Calculated properties

* amorphous La₀.₃₁Al₀.₃Zr₀.₃Nb₀.₀₉Ox: r²SCAN with HSE06's shift (remark: a learned potential made the glass) calculated Tauc gap 4.882 eV, n at 633 nm 2.003
* amorphous Ge–As–Te–Se (13 at.% Ge, 8 at.% As, 72 at.% Te and 7 at.% Se): r²SCAN with HSE06's shift (remark: a learned potential made the glass; this method failed a lab check: Tauc gap, between like materials) calculated Tauc gap 0.584 eV
* amorphous Si₀.₆₁Ti₀.₁₈P₀.₁₄Zr₀.₀₇Ox: r²SCAN with HSE06's shift (remark: a learned potential made the glass) calculated Tauc gap 4.670 eV, n at 633 nm 1.628
* amorphous Al-Hf-Si-O-N (cation ratio Al:Hf:Si = 66:28:6, N/(N+O) = 0.18): r²SCAN with HSE06's shift (remark: a learned potential made the glass) calculated Tauc gap 4.723 eV, n at 633 nm 1.903
* amorphous Al₀.₇₁Si₀.₂₂Hf₀.₀₇Ox: r²SCAN with HSE06's shift (remark: a learned potential made the glass) calculated Tauc gap 6.11 eV, n at 633 nm 1.668
* amorphous Ta₀.₆₄Nb₀.₂₇Si₀.₀₉Ox: r²SCAN with HSE06's shift (remark: a learned potential made the glass) calculated Tauc gap 4.389 eV, n at 633 nm 2.094
* amorphous Ge–Sb–Te (31 at.% Ge, 34 at.% Sb and 35 at.% Te): r²SCAN with HSE06's shift (remark: a learned potential made the glass; this method failed a lab check: Tauc gap, between like materials) calculated Tauc gap 0.397 eV
* amorphous Si₀.₇₄Zn₀.₂₆Ox: r²SCAN with HSE06's shift (remark: a learned potential made the glass) calculated Tauc gap 5.099 eV, n at 633 nm 1.540